Simulation summary

Calculations on CuBaP (P2$_1$3, no. 198) with a learned potential, on slabs that it relaxed and DFT didn't yield a Wulff-averaged surface energy from slabs optimized by a machine learning interatomic potential without DFT relaxation of 0.78 J m⁻², a fractional contribution of the dominant facet family to the Wulff surface area, using MLFF-relaxed rather than DFT-relaxed slabs of 63 %, a flatness of the Wulff construction from slabs optimized with a machine-learned interatomic potential and not with DFT of 1, an elongation of the equilibrium crystal shape from slabs relaxed with a machine-learned potential rather than DFT of 1 and a Wulff particle sphericity Ψ (surface slabs relaxed by a machine-learning force field, not DFT) of 0.95.